formula & space group & system & functional & remark & result \\
\hline
Sc$_{6}$Au$_{5}$Ga & Cmmm & - & DFT (r2SCAN) & - & resistivity times mean free path along worst axis 23.2 ×10⁻¹⁶ Ω m² \\
Ba$_{2}$CaPd$_{3}$O$_{6}$(111) surface & Fmmm & O termination above CaPdO & DFT (r2SCAN) & - & surface energy 0.96 J/m2 \\
Cs$_{2}$Cu$_{3}$ZrF$_{12}$ & P2$_{1}$/m & - & r²SCAN+U & - & formation energy -2.80 eV/atom \\
Mg$_{2}$Cd$_{4}$ZnSe$_{7}$ & R3m & - & DFT (r2SCAN) & - & formation energy -0.96 eV/atom \\
I-Cu$_{2}$WS$_{4}$ & - & Nb at the W position & hybrid DFT (HSE06) & - & transition level above valence band (0/-1) 0.51 eV; transition level below conduction band (0/-1) 1.82 eV \\
Ru$_{2}$Zn$_{2}$Ge & P4/mbm & - & DFT (r2SCAN) & - & permittivity at 633 nm (ε1) 8.3; permittivity at 633 nm (ε2) 15 \\
SrS & Pm$\bar{3}$m & - & DFT (r2SCAN) & - & nearest neighbours (Sr–S) 3.16 Å \\
AgIn$_{2}$AsTe$_{2}$ & I$\bar{4}$m2 & electrons in the conduction band & r²SCAN with spin–orbit coupling & The undoped crystal's own electrons and holes change the coefficient by 10 μV/K or more up to 10¹⁸ per cm³ at 600 K and up to 10¹⁹ at 900 K, and the second set's often at heavier doping and lower temperature too. Those values hang on the gap, and on giving electrons and holes the same relaxation time. r2SCAN usually makes a gap too narrow. HSE06 gives these bands a gap of 0.34 eV & highest power factor over relaxation time (with a coefficient of at least 100 microvolt per K, 300 K) 0.43 ×10¹⁰ W/(m K² s); highest power factor over relaxation time (with a coefficient of at least 100 microvolt per K, 600 K) 1.5 ×10¹⁰ W/(m K² s) \\
Mg2Zn2STe2Se & Pm & - & DFT-PBEsol & - & lowest optical phonon at the zone centre (negative if imaginary) 37.81 cm⁻¹ \\
Fe$_{3}$Co$_{2}$Ni$_{7}$ & Pmmm & Au at the Ni position (site 4 of 4), 14.3% Au doping & WC & - & density of states within about 0.4 eV of the Fermi level 0.883 states/eV per atom; spin polarisation near the Fermi level -58.48 %; net spin moment of the cell 15.21 μB; largest spin moment on one atom 2.773 μB \\
AlTaO$_{4}$ & Pbcn & - & DFT (r2SCAN) & - & formation energy -3.21 eV/atom \\
Na$_{2}$MnSiO$_{4}$ & Pc & - & hybrid DFT (HSE06) & - & theoretical band gap 4.02 eV \\
ScTi$_{5}$In$_{6}$ & Immm & - & DFT (r2SCAN) & - & electrons per atom (filled shells, Sc 3d) 2.0; band centre from the Fermi level (filled shells, Sc 3d) -1.76 eV; electrons per atom (filled shells, Ti 3d) 2.9; band centre from the Fermi level (filled shells, Ti 3d) -1.49 eV; electrons per atom (filled shells, In 5s) 1.1; band centre from the Fermi level (filled shells, In 5s) -6.34 eV \\
Li$_{3}$PS$_{4}$ & I$\bar{4}$2m & - & DFT-PBEsol & - & theoretical smallest direct gap 2.827 eV \\
Sc3HfAu4 & R-3m & - & DFT (r2SCAN) & - & elastic constant (C11) 183 GPa; elastic constant (C12) 97.9 GPa; elastic constant (C13) 79.6 GPa; elastic constant (C33) 185 GPa; elastic constant (C44) 31.2 GPa; elastic constant (C14) -11.9 GPa \\
NiSnF$_{6}$ & R$\bar{3}$ & - & SevenNet-l3i5 (machine-learned potential) & - & lowest optical phonon at the zone centre (negative if imaginary) 99.63 cm⁻¹ \\